Formula, Functional, Net moment [μB/formula unit]
AlB2-type MgB2, r²SCAN, 0.00